{"compound": "MgB₂O₄", "space_group": "P2₁/c", "method": "r²SCAN", "magnetic moment [μB/formula unit]": 0.00}
{"compound": "Au₂Pd₆V", "space_group": "C2/m", "method": "WC", "remark": "another spin order may be lower", "magnetic moment [μB/formula unit]": 1.27}
{"compound": "Ti₃YN₅", "space_group": "Pbcm", "method": "r²SCAN", "magnetic moment [μB/formula unit]": 0.00}
{"compound": "SnCrAsO₆", "space_group": "P4₂nm", "method": "r2SCAN+U", "magnetic moment [μB/formula unit]": 0.00}
{"compound": "Cu₂CaSiS₄", "space_group": "Pc", "method": "r²SCAN", "magnetic moment [μB/formula unit]": 0.00}
{"compound": "AlNaSiTeSe₃", "space_group": "P1", "method": "r2SCAN+rVV10", "magnetic moment [μB/formula unit]": 0.00}
{"compound": "WCa₂TeO₈", "space_group": "P2", "method": "r²SCAN", "magnetic moment [μB/formula unit]": 0.00}
{"compound": "Ra₅Cl₂F₈", "space_group": "P3m1", "method": "r²SCAN", "magnetic moment [μB/formula unit]": 0.00}